With r2SCAN shifted to the HSE06 gap, we obtain for Cs$_{3}$RbZn$_{2}$Sn$_{2}$ [Pm] a theoretical absorption onset energy minus bandgap of 0.07 eV, a photon energy hν at the 10 per micron onset of direct absorption of 1.57 eV, a direct-transition absorption coefficient α(589 nm) of 42 per μm and an ideal solar cell efficiency for a 0.5 μm thick absorber with direct absorption only of 28.1 %.
With r2SCAN shifted to the HSE06 gap, we obtain for Cs$_{4}$PtTe [P4/mmm] a theoretical absorption onset energy minus bandgap of 0.32 eV, a photon energy hν at the 10 per micron onset of direct absorption of 3.00 eV, a direct-transition absorption coefficient α(589 nm) of 0.00 per μm and an ideal solar cell efficiency for a 0.5 μm thick absorber with direct absorption only of 11.9 %.
With r2SCAN shifted to the HSE06 gap+SOC, we obtain for At$_{2}$Br [C2] a theoretical absorption onset energy minus bandgap of 0.06 eV, a photon energy hν at the 10 per micron onset of direct absorption of 1.44 eV and an ideal solar cell efficiency for a 0.5 μm thick absorber with direct absorption only of 30.5 %.
With r2SCAN shifted to the HSE06 gap, we obtain for Ni$_{2}$GaSeS$_{2}$ [P1] a theoretical absorption onset energy minus bandgap of 0.10 eV, a photon energy hν at the 10 per micron onset of direct absorption of 1.43 eV, a direct-transition absorption coefficient α(589 nm) of 64 per μm and an ideal solar cell efficiency for a 0.5 μm thick absorber with direct absorption only of 30.2 %.
With r2SCAN+rVV10 shifted to the HSE06 gap, we obtain for Rb$_{2}$NpSnSe$_{4}$ [P2/m] a theoretical absorption onset energy minus bandgap of 0.02 eV, a photon energy hν at the 10 per micron onset of direct absorption of 2.88 eV, a direct-transition absorption coefficient α(589 nm) of 6.5 per μm and an ideal solar cell efficiency for a 0.5 μm thick absorber with direct absorption only of 30.7 %.
With r2SCAN+rVV10 shifted to the HSE06 gap, we obtain for Sr3GeCl2 [Immm] a theoretical absorption onset energy minus bandgap of 0.09 eV, a photon energy hν at the 10 per micron onset of direct absorption of 1.43 eV, a direct-transition absorption coefficient α(589 nm) of 24 per μm and an ideal solar cell efficiency for a 0.5 μm thick absorber with direct absorption only of 9.5 %.
Calculations on AlScSe₃ [Ama2] with r2SCAN+rVV10 shifted to the HSE06 gap yield a theoretical absorption onset energy minus bandgap of 0.13 eV, a photon energy hν at the 10 per micron onset of direct absorption of 3.02 eV, a direct-transition absorption coefficient α(589 nm) of 0.00 per μm and an ideal solar cell efficiency for a 0.5 μm thick absorber with direct absorption only of 11.2 %.
Calculations on SrGa$_{2}$P$_{2}$ [R-3m] with r2SCAN shifted to the HSE06 gap yield a theoretical absorption onset energy minus bandgap of 0.81 eV, a photon energy hν at the 10 per micron onset of direct absorption of 2.39 eV, a direct-transition absorption coefficient α(589 nm) of 4.4 per μm and an ideal solar cell efficiency for a 0.5 μm thick absorber with direct absorption only of 9.8 %.